Simulation summary

r2SCAN+rVV10 gives the tetragonal CdSiAs2(110)/tetragonal AgGaS2(110) interface, coincidence cell 2 (remark: this method missed its lab check) a VBM of CdSiAs2 relative to AgGaS2 of 0.85 eV and a CBM of CdSiAs2 relative to AgGaS2 of 0.38 eV. r2SCAN+rVV10 with HSE06 band edges predicts that an antimony interstitial in LaSb3Te6 (P21/m, no. 11) (optimal growth conditions for forming the defect) (remark: further charges may be stable) has a defect formation energy E^f for a mid-gap Fermi level of 1.48 eV. WC predicts that tungsten phosphide (P-6m2, no. 187) has a density of states N(E) averaged over approximately EF ± 0.4 eV of 0.389 states/eV per atom. r²SCAN gives the Ni-Ir-Zn compound Ni4Ir3Zn (C2/m, no. 12) a density of states at the Fermi level of 0.88 per eV per atom. r²SCAN predicts that the lithium bismuth zinc fluoride LiBiZnF6 (P-31c, no. 163) has an average Li Bader charge of 0.92 e, an average Bi Bader charge of 2.29 e, an average Zn Bader charge of 1.52 e and an average F Bader charge of -0.79 e. r²SCAN gives potassium hexahydridoplatinate (Fm-3m, no. 225) (remark: without LO-TO splitting) an ω_max(Γ) of 2136 cm⁻¹. HSE gives K2PtCl3F (Amm2, no. 38) a computed minimum vertical gap between the valence and conduction bands of 3.37 eV, a bandgap calculated with spin–orbit coupling (SOC) of 3.08 eV and a computed smallest direct gap including spin–orbit coupling (SOC) of 3.22 eV. r²SCAN predicts that the Sr-Pd-Bi compound Sr2Pd3Bi (R-3m, no. 166) has a volume per atom of 22.9 Å³/atom.